DFT results

Calculations on PbO2 (I4/m) (-4.5% strain applied along the [110] axis) with PBEsol yield a min. optical phonon freq. at Γ (imag. as negative) of 45.18 cm-1.
Calculations on NiAg3In2 (P2/m) with SevenNet-l3i5 (machine-learned potential) yield a min. optical phonon freq. at Γ (imag. as negative) of 62.50 cm-1.
With r²SCAN, we obtain for RhPd2Sn (P4/mmm) (cell parameters taken from RhNi2Sn) a min. optical phonon freq. at Γ (imag. as negative) of 165.4 cm-1.
With HSE06, we obtain for La3YSb4 (Cmmm) a min. optical phonon freq. at Γ (imag. as negative) of 60.54 cm-1.